1. Sc3Al2N5 (C2/m): PET-OMAD-S (machine-learned potential) cell volume 201.3 Å³, number of formula units Z 2
2. zinc-blende AgI: r²SCAN+rVV10 volume of the unit cell 276.9 Å³, number of formula units Z 4, volume per atom 34.61 Å³
3. Co4AsP3S4 (Cm): DFT-r2SCAN cell volume V 329.8 Å³, number of atoms in the cell 24, volume per atom 13.74 Å³
4. RhCu₂Al₃ (P4/mmm, No. 123): DFT-r2SCAN unit-cell volume 78.27 Å³, number of formula units Z 1
5. NbNi₈ (I4/mmm, No. 139): DFT-PBEsol conventional cell volume (18 atoms) 198.5 Å³, volume per atom 11.03 Å³
6. HfNbO₄ (P-4m2, No. 115): MACE-MPA-0 (machine-learned potential) cell volume (6 atoms) 66.34 Å³, volume per atom 11.06 Å³
7. ZrTa₂ (I4/mmm, No. 139): DFT (LDA) cell volume V 111.4 Å³, number of atoms in the cell 6, volume per atom 18.57 Å³
8. Pt₂BP₇F₂₄ (R3m, No. 160): HSE06+D3 unit-cell volume (hexagonal axes, Z = 3) 1692 Å³